crystal; symmetry; theory; result
C4H8N2O; P2_1/c; r2SCAN+rVV10; elastic constant (C46) -5.8 GPa
MgP2; Pna21; r²SCAN; "elastic constant (C44) 37.2 GPa; elastic constant (C55) 25.9 GPa; elastic constant (C66) 23.2 GPa"
CuZrSc4; P4/mmm; r²SCAN; "elastic constant (C11) 121 GPa; elastic constant (C12) 29.2 GPa; elastic constant (C13) 48.3 GPa; elastic constant (C33) 108 GPa; elastic constant (C44) 44.9 GPa; elastic constant (C66) 20.8 GPa"
Ba5P8; C2/m; r2SCAN+rVV10; "elastic constant (C44) 25.0 GPa; elastic constant (C55) 30.6 GPa; elastic constant (C66) 23.0 GPa; elastic constant (C15) -3.3 GPa; elastic constant (C25) 8.8 GPa; elastic constant (C35) 1.2 GPa"
AuCuSrSi2; I-4m2; r²SCAN; "elastic constant (C11) 167 GPa; elastic constant (C12) 38.2 GPa; elastic constant (C13) 68.9 GPa; elastic constant (C33) 173 GPa; elastic constant (C44) 62.7 GPa; elastic constant (C66) 38.5 GPa"
YBO2Te; Cmc2_1; r²SCAN; "elastic constant (C11) 113 GPa; elastic constant (C12) 13.0 GPa; elastic constant (C13) 13.8 GPa; elastic constant (C22) 54.8 GPa; elastic constant (C23) 22.2 GPa; elastic constant (C33) 173 GPa"
SnBSe3; P1; r2SCAN+rVV10; "elastic constant (C24) 4.2 GPa; elastic constant (C25) 2.0 GPa; elastic constant (C26) -9.7 GPa; elastic constant (C34) -7.9 GPa; elastic constant (C35) -2.6 GPa; elastic constant (C36) 0.6 GPa"
HfCr3Cu2S8; Pmna; r²SCAN; "elastic constant (C11) 151 GPa; elastic constant (C12) 61.8 GPa; elastic constant (C13) 70.0 GPa; elastic constant (C22) 147 GPa; elastic constant (C23) 67.3 GPa; elastic constant (C33) 140 GPa"
CaWON2; P1; r²SCAN; "elastic constant (C44) 81.1 GPa; elastic constant (C55) 76.7 GPa; elastic constant (C66) 99.3 GPa; elastic constant (C14) -6.7 GPa; elastic constant (C15) -19.8 GPa; elastic constant (C16) -5.0 GPa"
Mn3NiP4; Pm; r²SCAN; elastic constant (C46) -0.6 GPa
NiHfP; Pnma; r²SCAN; "elastic constant (C11) 320 GPa; elastic constant (C12) 146 GPa; elastic constant (C13) 129 GPa; elastic constant (C22) 331 GPa; elastic constant (C23) 158 GPa; elastic constant (C33) 304 GPa"
C8H2CdCl2O4; P2_1/c; r2SCAN+rVV10; elastic constant (C46) 0.4 GPa
GaAlSeS; P3m1; r2SCAN+rVV10 and r2SCAN; "elastic constant (C11) 112 GPa; elastic constant (C12) 30.0 GPa; elastic constant (C13) 11.2 GPa; elastic constant (C33) 30.4 GPa; elastic constant (C44) 8.2 GPa; elastic constant (C14) 4.8 GPa"
NSe2; P1; r2SCAN+rVV10; "elastic constant (C45) 0.1 GPa; elastic constant (C46) -1.7 GPa; elastic constant (C56) 0.1 GPa"
SrRuB2O6; R-3; r²SCAN; "elastic constant (C11) 251 GPa; elastic constant (C12) 97.3 GPa; elastic constant (C13) 89.2 GPa; elastic constant (C33) 125 GPa; elastic constant (C44) 40.2 GPa; elastic constant (C14) 23.8 GPa"
NbTaS4; Pm; r2SCAN+rVV10; "elastic constant (C44) 11.5 GPa; elastic constant (C55) 11.3 GPa; elastic constant (C66) 67.8 GPa; elastic constant (C15) -2.5 GPa; elastic constant (C25) 2.7 GPa; elastic constant (C35) -0.1 GPa"